Calculated properties

| Compound | Symmetry | Functional | b-axis length [Å] | Density [g/cm^3] |
|---|---|---|---|---|
| LuGaC | P2₁/m, no. 11 | r2SCAN | 4.888 | 9.465 |